First-principles data

Within r2SCAN, Eu2ZnH4Cl2 (space group P3, no. 143) is found to have a cell volume V of 157.3 Å³ and a number of atoms in the cell of 9.